compound, space group, system, theory, calculated band gap [eV]
YMgNO, "Pmc21, no. 26", in the MgLaNO lattice, DD-RSH-CAM, 3.2